When CsN2 in Immm, #71 is calculated with DFT (r2SCAN), the cell volume is 155.0 Å³ and the number of formula units Z is 2.

We ran DFT (r2SCAN) on In2AlGaTe2Se2 in P1 and found that its cell volume (8 atoms) is 240.6 Å³.

When kesterite-type copper zinc tin sulphide is calculated with PET-OMat-S (machine-learned potential), the cell volume (Z = 2) is 325.5 Å³ and the volume per atom is 20.34 Å³.

When BiPt3P in P4mm, #99 is calculated with DFT-PBEsol, the cell volume (Z = 1) is 90.05 Å³.

We ran hybrid DFT (HSE06) on Ti4PbZnN2 in P-6m2, #187 and found that its cell volume is 111.4 Å³ and its number of formula units Z is 1.

When TaNbB4 in Cmmm is calculated with DFT-PBEsol, the cell volume is 435.1 Å³ and the number of atoms in the cell is 48.

We ran DFT (LDA) on MgSn2PbS4 in P2/m, #10 and found that its cell volume is 181.4 Å³ and its number of atoms in the cell is 8.

We ran r²SCAN+rVV10 on NbY2S5 in P1, #1 and found that its cell volume (Z = 9) is 1426 Å³.

We ran DFT-PBEsol on Au9Cu in P2/m and found that its cell volume (Z = 1) is 165.1 Å³.

We ran DFT (r2SCAN) on GaCuClBr3 in P1, #1 and found that its cell volume is 172.3 Å³ and its number of atoms in the cell is 6.

When Cr3MnTl3Se8 in R-3m, #166 is calculated with DFT (r2SCAN), the cell volume (hexagonal axes) is 1105 Å³ and the number of formula units Z is 3.

When HfSiO4 in P2 is calculated with DFT-PBEsol, the cell volume is 277.1 Å³ and the number of atoms in the cell is 18.

When Ni2BaSi in R-3m, #166 is calculated with DFT-PBEsol, the cell volume (hexagonal axes, Z = 3) is 229.4 Å³.

We ran DFT (r2SCAN) on AgKF2 in R-3m, #166 and found that its cell volume (hexagonal axes) is 252.7 Å³, its number of atoms in the cell is 12 and its volume per atom is 21.05 Å³.

When Zn4CdSeTe4 in Imm2, #44 is calculated with DFT (LDA), the cell volume is 541.2 Å³, the number of formula units Z is 2 and the volume per atom is 27.06 Å³.

When CuAgAl in Imma, #74 is calculated with DFT-PBEsol, the cell volume (12 atoms) is 183.2 Å³.

When SnSi7 in P-4m2 is calculated with GFN1-xTB (tight binding), the cell volume is 184.3 Å³ and the number of formula units Z is 1.

We ran DFT-PBEsol on FePtO2 in R-3m, #166 (remark: doubtful) and found that its cell volume (hexagonal axes, Z = 3) is 121.1 Å³ and its volume per atom is 10.09 Å³.

We ran PET-MAD-S 1.6+D3(BJ) (machine-learned potential) on InAl3P2SbAs in Cm and found that its cell volume is 384.5 Å³ and its number of formula units Z is 2.

When In4Sc4Te3Se5 in Cm, #8 is calculated with DFT (r2SCAN), the cell volume is 897.9 Å³ and the number of formula units Z is 2.

We ran r²SCAN+rVV10 on argentous fluoride (AgF) in Pm-3m, #221 and found that its cell volume (2 atoms) is 25.82 Å³.

When Ir2ZrMg2 in P4_12_12, #92 is calculated with DFT (r2SCAN), the cell volume (Z = 4) is 346.4 Å³.

We ran DFT (r2SCAN) on Al3Ga in P6_3/mmc, #194 and found that its cell volume is 130.5 Å³ and its number of formula units Z is 2.

When rubidium stannate (Rb2SnO3) in Cmcm, #63 is calculated with HSEsol, the cell volume is 445.4 Å³ and the number of atoms in the cell is 24.